With r²SCAN, we obtain for WRu (Pmma) a density of 16.07 g cm⁻³, a cohesive energy Ec of 7.03 eV per atom and a density of states at the Fermi energy of 0.967 per eV per atom.

Calculations on rhombohedral Cs3Rb5(SH)4I4 (R3m) with r²SCAN+rVV10 yield a density of 3.32 g cm⁻³, an energy above the lowest-energy combination of other phases of 24 meV/atom and a cohesive energy Ec of 2.94 eV per atom.

With r²SCAN+rVV10, we obtain for amorphous As50Sn10Sb7Te33 (remark: a learned potential made the glass) a density of 5.56 g cm⁻³.

With r²SCAN, we obtain for hexagonal HfZr3 (P63/mmc) a density of 8.10 g cm⁻³, an energy above the lowest-energy combination of other phases of 34 meV/atom, a cohesive energy Ec of 5.85 eV per atom and a density of states at the Fermi energy of 0.70 per eV per atom.

Calculations on orthorhombic AuPo2Te3 (Cmcm) with DFT-LDA yield a density of 9.38 g cm⁻³, an energy above the lowest-energy combination of other phases of 55 meV/atom and a density of states at the Fermi energy of 0.57 per eV per atom.

Calculations on Pd2S (Imma) with r²SCAN+rVV10 yield a density of 8.24 g cm⁻³, an energy above the lowest-energy combination of other phases of 72 meV/atom, a cohesive energy Ec of 4.26 eV per atom and a density of states at the Fermi energy of 0.20 per eV per atom.

With r²SCAN, we obtain for hexagonal CaZnSn3O8 (P63mc) a density of 5.68 g cm⁻³, an energy above the lowest-energy combination of other phases of 82 meV/atom and a cohesive energy Ec of 4.77 eV per atom.

Calculations on amorphous 55SiO2–45GeO2 (mol%) with r²SCAN+rVV10 (remark: a learned potential made the glass) yield a density of 2.826 g cm⁻³, an elastic modulus of 54.773 GPa, an average cation coordination number of 4.000, an average bond distance of 1.677 angstrom and an energy of formation ΔEf of -2.408 eV per atom.

Calculations on tetragonal Mg7Zn2As2Te6 (P-4m2) with r²SCAN+rVV10 yield a density of 4.03 g cm⁻³, an energy above the lowest-energy combination of other phases of 48 meV/atom and a cohesive energy Ec of 2.99 eV per atom.

Calculations on trigonal Rb3Au3Zn4 (P-3m1) with DFT-LDA yield a density of 6.74 g cm⁻³, an energy above the lowest-energy combination of other phases of 41 meV/atom and a density of states at the Fermi energy of 0.30 per eV per atom.

Calculations on amorphous Ge44Si22Se34 with r²SCAN+rVV10 (remark: a learned potential made the glass) yield a density of 4.39 g cm⁻³.

Calculations on triclinic Bi8CuAl7(BO3)16 (P1) with r²SCAN0 yield a density of 4.50 g cm⁻³ and an energy above the lowest-energy combination of other phases of 50 meV/atom.

With r²SCAN, we obtain for orthorhombic ScNiSi (Pnma) a density of 4.95 g cm⁻³, an energy above the lowest-energy combination of other phases of -45 meV/atom, a cohesive energy Ec of 5.36 eV per atom and a density of states at the Fermi energy of 0.43 per eV per atom.

With r²SCAN, we obtain for tetragonal Sr2Sc7Hf2In3C3O2 (P4mm) a density of 5.64 g cm⁻³, an energy above the lowest-energy combination of other phases of 84 meV/atom, a cohesive energy Ec of 5.44 eV per atom and a density of states at the Fermi energy of 0.14 per eV per atom.

With r²SCAN+rVV10, we obtain for a-Ga27Ge5Se68 (remark: a learned potential made the glass) a density of 4.56 g cm⁻³.

Calculations on Ba4CoFeN4 (P21/m) with r²SCAN yield a density of 5.33 g cm⁻³, an energy above the lowest-energy combination of other phases of 32 meV/atom and a cohesive energy Ec of 4.32 eV per atom.

Calculations on cubic Cu3AsSe4 (P-43m) with r²SCAN yield a density of 5.622 g cm⁻³, a mean NN distance of 2.395 angstrom, an a of 5.559 angstrom and an average bond length from Se to its 4 closest atoms of 2.408 angstrom. Experimentally, Cu3AsSe4 (I-42m) has a density of 5.61 g/cm³.

With r²SCAN, we obtain for hexagonal La3FeIn3Ge2 (P-62m) a density of 7.16 g cm⁻³.

Calculations on tetragonal Ba2Zn3Al4Ge (P-4m2) with r²SCAN yield a density of 4.83 g cm⁻³.

With r²SCAN, we obtain for Fe68B26Zr6 metallic glass (remark: a learned potential made the glass) a density of 7.15 g cm⁻³.

Calculations on amorphous Al73Zr27 oxide with r²SCAN+rVV10 (remark: a learned potential made the glass) yield a density of 3.98 g cm⁻³.

With r²SCAN+rVV10, we obtain for orthorhombic IrS2 (Pnma) a density of 8.52 g cm⁻³ and a cohesive energy Ec of 5.11 eV per atom. As measured, IrS2 (Pnma) has a density of 8.43 g/cm³ (300 K) and a cohesive energy of 4.77 eV per atom.

Calculations on triclinic MoSb2O6 (P-1) with r²SCAN+rVV10 yield a density of 5.77 g cm⁻³, an energy above the lowest-energy combination of other phases of -6 meV/atom and a cohesive energy Ec of 4.96 eV per atom.

Calculations on rhombohedral Ba3La3YO9 (R3) with HSE yield a density of 5.802 g cm⁻³, a mean NN distance of 2.377 angstrom, an a of 6.266 angstrom, a lattice constant c of 26.81 angstrom, an average bond length from Y to its 6 closest atoms of 2.319 angstrom and an average bond length from La to its 6 closest atoms of 2.437 angstrom.

Calculations on amorphous In51Zn49 oxide with r²SCAN+rVV10 (remark: a learned potential made the glass) yield a density of 6.25 g cm⁻³.

Calculations on tetragonal La2GeS (I41/amd) with r²SCAN yield a density of 5.59 g cm⁻³, an energy above the lowest-energy combination of other phases of -11 meV/atom, a cohesive energy Ec of 5.42 eV per atom and a density of states at the Fermi energy of 0.19 per eV per atom.

With r²SCAN+rVV10, we obtain for tetragonal Ag2MgSiTe4 (I-42m) a density of 5.24 g cm⁻³, an energy above the lowest-energy combination of other phases of 29 meV/atom and a cohesive energy Ec of 3.15 eV per atom.

With r²SCAN, we obtain for tetragonal TmCuSb2 (P4/nmm) a density of 8.91 g cm⁻³.

With r²SCAN, we obtain for tetragonal Ca2C (P4/mmm) a density of 1.80 g cm⁻³, an energy above the lowest-energy combination of other phases of 87 meV/atom, a cohesive energy Ec of 4.00 eV per atom and a density of states at the Fermi energy of 0.85 per eV per atom.

With r²SCAN, we obtain for orthorhombic CaAuScS3 (Cmcm) (remark: elastically unstable) a density of 4.70 g cm⁻³.

With GGA-PBEsol, we obtain for trigonal VMo2O8 (P-3m1) a density of 3.705 g cm⁻³, a mean NN distance of 1.770 angstrom, an a of 5.565 angstrom, a lattice constant c of 6.197 angstrom and a mean bond length between the V site and its 6 nearest neighbours of 1.881 angstrom.

Calculations on filled beta-cristobalite-type CsTaN2 with HSE yield a density of 6.482 g cm⁻³, a mean NN distance of 2.363 angstrom, an a of 8.882 angstrom and a mean bond length between the Ta site and its 4 nearest neighbours of 1.923 angstrom. In the lab, it shows a = 8.743 Å.